{"compound": "Mg3Al2Se6", "space_group": "#146", "system": "neutral aluminum-on-magnesium antisite, 33-site supercell", "method": "TASK", "total magnetic moment per cell [μ_B]": 1.004, "largest atomic spin magnetic moment [μ_B]": 0.223}
{"compound": "zinc thiogallate", "space_group": "#111", "system": "silver dopant on a zinc site, substitution level 1/4", "method": "PBEsol", "remark": "doubtful: the moment doesn't fit the electron count, so bands are partly filled on this k-mesh", "total magnetic moment per cell [μ_B]": 0.555, "largest atomic spin magnetic moment [μ_B]": 0.076}
{"compound": "LiBaP", "space_group": "P-6m2", "system": "La substituting for Ba, 1 in 8", "method": "PBEsol", "remark": "doubtful: the moment doesn't fit the electron count, so bands are partly filled on this k-mesh", "total magnetic moment per cell [μ_B]": 0.778, "largest atomic spin magnetic moment [μ_B]": 0.113}
{"compound": "RbEuS2O8", "space_group": "#15", "system": "bromine dopant on an oxygen site (site 2 of 4), substitution level 1/32", "method": "PBEsol", "total magnetic moment per cell [μ_B]": 25, "largest atomic spin magnetic moment [μ_B]": 6.228}
{"compound": "LiLa2CuO2S2", "space_group": "#115", "system": "neutral copper-site vacancy, 32-site supercell", "method": "HSE06", "remark": "doubtful", "total magnetic moment per cell [μ_B]": 0.250, "largest atomic spin magnetic moment [μ_B]": 0.035}
{"compound": "ZnWO4", "space_group": "P2/c", "system": "As substituting for Zn, 1 in 4", "method": "PBEsol", "total magnetic moment per cell [μ_B]": 1, "largest atomic spin magnetic moment [μ_B]": 0.194}
{"compound": "Ba2Ag2SeTeF2", "space_group": "#99", "system": "neutral silver-on-selenium antisite, 32-site supercell", "method": "r²SCAN+D3(BJ)-ATM", "remark": "doubtful", "total magnetic moment per cell [μ_B]": 1}
{"compound": "La4Ti3O12", "space_group": "#148", "system": "gold dopant on a titanium site (site 1 of 2), substitution level 1/6", "method": "r²SCAN+D3(BJ)-ATM", "total magnetic moment per cell [μ_B]": 1, "largest atomic spin magnetic moment [μ_B]": 0.357}